crystal  space group  system  theory  remark  specific surface energy [J/m^2]
Pt4In  Imma  (001) surface, 6.9 Å film  PBEsol  -  1.88
TmCsSiS4  P2_12_12_1  (001) facet, terminated by Cs over S  r2SCAN+rVV10  -  0.26
Ir2CeGe2  P4/nmm  (112) facet, terminated by IrGe over Ce2Ir2Ge2  r2SCAN  -  1.36
Bi2Ca3O  Cmcm  (010) facet, terminated by Ca over Bi  r2SCAN+rVV10  -  0.80
PtBeBr6  Ibam  (110) facet  r2SCAN  -  0.03
Cu2Ni7La3  C2/m  (100) facet, 12.3 Å film  SevenNet-0 (machine-learned potential)  -  1.16
ScBC  P6_3/mmc  (10-13) facet  r2SCAN  -  2.16
In2NiGeO6  P2_1/c  (101) facet  r2SCAN+U  -  1.42
Ag2H2F5  Immm  (010) surface, 4.8 Å film  HSE03  doubtful: it includes the strain energy of another functional's geometry  0.08
NiP2  Pbca  (001) facet, no spin  r2SCAN  -  1.11
Cd2SSe  P3m1  (11-20) facet, 4.2 Å film  PBEsol  -  0.30
MgZr3N  Pm-3m  (221) surface  r2SCAN+rVV10  -  2.17
Pt2Te3  R-3m  (0001) facet, terminated by Te over Pt, Te, Te and Pt  r2SCAN+rVV10  -  0.25
In4CaSrAs4  P-3m1  (0001) facet  r2SCAN  -  0.87
Al4GaN2As3  R3m  (11-20) facet, 3.7 Å film  PBEsol  doubtful: the cells may differ in a second way, such as a distortion that only some of them made, so their differences needn't come from the stated change  0.21
Ga2Ni2Sr  I4/mmm  (101) facet, 11.5 Å film  HSE06  doubtful: it includes the strain energy of another functional's geometry  0.90